First-principles data

crystal, space group, case, functional, remark, result
Cd3SeS2, Fdd2, "S on Cd's site, site 16b at 0.01 0.08 0.5", r²SCAN+rVV10 with HSE06 band edges, -, zero phonon line (electron capture at charge +1) 1.36 eV; relaxation energy (electron capture at charge +1) 0.66 eV; mean phonon energy (electron capture at charge +1) 22 meV; lower bound on the Huang Rhys factor (electron capture at charge +1) 30.2; classical barrier to nonradiative capture (electron capture at charge +1) 0.19 eV; emission peak if radiative (electron capture at charge +1) 0.70 eV
scheelite ZrGeO4, -, germanium-site aluminum (Al_Ge), r²SCAN with HSE06 band edges, -, zero phonon line (electron capture at charge 0) 4.72 eV; mean phonon energy (electron capture at charge 0) 57 meV; lower bound on the Huang Rhys factor (electron capture at charge 0) 20.1; classical barrier to nonradiative capture (electron capture at charge 0) 2.77 eV; emission peak if radiative (electron capture at charge 0) 3.57 eV
monoclinic GaSe, "C2/m, monoclinic", "selenium-site chlorine (Cl_Se), Wyckoff 4i, at 0.04 0 0.33 in direct coordinates", r²SCAN+rVV10 with HSE06 band edges, -, zero phonon line (hole capture at charge -1) 1.38 eV; relaxation energy (hole capture at charge -1) 0.85 eV; mean phonon energy (hole capture at charge -1) 15 meV; lower bound on the Huang Rhys factor (hole capture at charge -1) 57.6; classical barrier to nonradiative capture (hole capture at charge -1) 0.08 eV; emission peak if radiative (hole capture at charge -1) 0.53 eV
triclinic Ca2TiSnSi2O10, "P-1, triclinic", silicon-site aluminum (Al_Si), r²SCAN with HSE06 band edges, -, zero phonon line (electron capture at charge 0) 3.79 eV; relaxation energy (electron capture at charge 0) 1.36 eV; mean phonon energy (electron capture at charge 0) 62 meV; lower bound on the Huang Rhys factor (electron capture at charge 0) 21.8; classical barrier to nonradiative capture (electron capture at charge 0) 1.09 eV; emission peak if radiative (electron capture at charge 0) 2.44 eV
ilmenite-type ZnSnO3, -, tin-site nickel (Ni_Sn), r²SCAN with HSE06 band edges, further charges may be stable, zero phonon line (hole capture at charge -1) 2.48 eV; relaxation energy (hole capture at charge -1) 0.86 eV; mean phonon energy (hole capture at charge -1) 49 meV; lower bound on the Huang Rhys factor (hole capture at charge -1) 17.7; classical barrier to nonradiative capture (hole capture at charge -1) 0.76 eV; emission peak if radiative (hole capture at charge -1) 1.62 eV
Ca6Bi2AsP, P21/c, "Co on Ca's site, site 4e at 0.14 0.04 0.25", r²SCAN+rVV10 with HSE06 band edges, -, zero phonon line (hole capture at charge -1) 1.04 eV; relaxation energy (hole capture at charge -1) 0.26 eV; mean phonon energy (hole capture at charge -1) 22 meV; lower bound on the Huang Rhys factor (hole capture at charge -1) 11.9; classical barrier to nonradiative capture (hole capture at charge -1) 0.59 eV; emission peak if radiative (hole capture at charge -1) 0.78 eV
tetragonal Ag2ZnSnTe4, "I-4, tetragonal", tin-site antimony (Sb_Sn), r²SCAN+rVV10 with HSE06 band edges, -, zero phonon line (electron capture at charge +1) 0.54 eV; relaxation energy (electron capture at charge +1) 0.13 eV; mean phonon energy (electron capture at charge +1) 16 meV; lower bound on the Huang Rhys factor (electron capture at charge +1) 8.1; classical barrier to nonradiative capture (electron capture at charge +1) 0.32 eV; emission peak if radiative (electron capture at charge +1) 0.41 eV
NaZnPO4, P21/c, Pm on Na's site, r²SCAN with HSE06 band edges, further charges may be stable, zero phonon line (hole capture at charge 0) 4.40 eV; relaxation energy (hole capture at charge 0) 1.18 eV; mean phonon energy (hole capture at charge 0) 56 meV; lower bound on the Huang Rhys factor (hole capture at charge 0) 21.3; classical barrier to nonradiative capture (hole capture at charge 0) 2.19 eV; emission peak if radiative (hole capture at charge 0) 3.22 eV